Simulation summary

[r²SCAN] Hf4Ta2Ga3C3 in C2/c: electrons per atom (filled shells, Hf 5d) = 2.9, band centre from the Fermi level (filled shells, Hf 5d) = -3.08 eV, electrons per atom (filled shells, Ta 5d) = 3.8, band centre from the Fermi level (filled shells, Ta 5d) = -3.20 eV, electrons per atom (filled shells, Ga 4s) = 1.2, band centre from the Fermi level (filled shells, Ga 4s) = -6.33 eV
[r²SCAN] cubic Fe4HfZn in F-43m: electrons per atom (filled shells, Hf 5d) = 3.4, band centre from the Fermi level (filled shells, Hf 5d) = -2.47 eV, electrons per atom (filled shells, Fe 3d) = 6.8, band centre from the Fermi level (filled shells, Fe 3d) = -2.42 eV, electrons per atom (filled shells, Zn 3d) = 9.9, band centre from the Fermi level (filled shells, Zn 3d) = -7.26 eV
[r²SCAN] monoclinic GaPtRh3 in C2/c: electrons per atom (filled shells, Rh 4d) = 8.2, band centre from the Fermi level (filled shells, Rh 4d) = -2.77 eV, electrons per atom (filled shells, Pt 5d) = 8.8, band centre from the Fermi level (filled shells, Pt 5d) = -3.97 eV, electrons per atom (filled shells, Ga 4s) = 1.1, band centre from the Fermi level (filled shells, Ga 4s) = -7.51 eV
[r²SCAN+U] monoclinic BrCo2H3O3 in C2/m: electrons per atom (filled shells, Br 4p) = 5.6, band centre from the valence band top (filled shells, Br 4p) = -2.56 eV